Simulation summary

BaAg2Zn3 in P6/mmm by r2SCAN => real dielectric function ε_1(633 nm) -13, imaginary dielectric function ε_2(633 nm) 14
film of PtBi₂ on Ge(111) by r2SCAN with HSE06 band edges (remark: this method failed its lab check) => Φ_Bn 0.70 eV
Hf(0001) coating on rhombohedral oxyfluoride-type YOF(0001) by r2SCAN+rVV10 with HSE06 band edges => Φ_Bn 1.77 eV
BaIn₄Se₇ in No. 7 by G0W0 with the Wannier-Mott model (from r2SCAN) (remark: with the binding by the Wannier-Mott model) => calculated G0W0+BSE optical gap 2.57 eV, lowest direct exciton energy (G0W0+BSE) 2.57 eV